{"formula": "Na3CuCl6", "sg": "R-3m", "xc": "r2SCAN+rVV10 shifted to the HSE06 gap", "long-wavelength refractive index": 2.22, "ε∞": 4.93, "Δn (long-wavelength limit)": 0.366, "birefringence at 589 nm": 1.484, "photon energy hν at the 1 per micron onset of direct absorption [eV]": 1.58}
{"formula": "MgCoTiP3O12", "sg": "No. 161", "xc": "r2SCAN+U shifted to the HSE06 gap", "long-wavelength refractive index": 1.83, "ε∞": 3.36, "refractive index at 589 nm": 1.91, "Δn (long-wavelength limit)": 0.013, "birefringence at 589 nm": 0.028, "Abbe number": 11}
{"formula": "K2SrNpF8", "sg": "Pmmm", "xc": "r2SCAN shifted to the HSE06 gap", "long-wavelength refractive index": 1.47, "ε∞": 2.16, "refractive index at 589 nm": 1.48, "Δn (long-wavelength limit)": 0.014, "birefringence at 589 nm": 0.015, "Abbe number": 82}
{"formula": "RbK2Br3", "sg": "P-3m1", "xc": "r2SCAN+rVV10 shifted to the HSE06 gap", "long-wavelength refractive index": 1.61, "ε∞": 2.59, "refractive index at 589 nm": 1.63, "Δn (long-wavelength limit)": 0.001, "birefringence at 589 nm": 0.001, "Abbe number": 39}